DFT results

At the strained cells' stresses (r2SCAN+rVV10) level, PtS2 (P-3m1) (temperature: 600, bands: hse06, carriers: holes, doping: 19) shows a longitudinal elastic constant c_l (input to AMSET) of 97 GPa. At the strained cells' stresses (r2SCAN) level, KSn (I4_1/acd) shows a longitudinal elastic constant c_l (input to AMSET) of 27 GPa. At the strained cells' stresses (r2SCAN) level, CaLa2CeN4 (C2/m) (temperature: 600, bands: hse06, carriers: electrons, doping: 19) shows a longitudinal elastic constant c_l (input to AMSET) of 207 GPa. According to strained cells' stresses (r2SCAN), chalcopyrite ZnGeAs2 (I-42d) (temperature: 600, bands: hse06, carriers: electrons, doping: 19) has a longitudinal elastic constant c_l (input to AMSET) of 128 GPa. According to strained cells' stresses (r2SCAN+rVV10), PbZrO3 (R-3) has a longitudinal elastic constant c_l (input to AMSET) of 89 GPa.